Simulation summary

Within r2SCAN meta-GGA, HfZn3 (R-3m) is found to have a small-sphere absorption in water over the 400–700 nm range of 18 μm²/μm³ and a small-sphere absorption in water over the 700–1350 nm range of 5.0 μm²/μm³.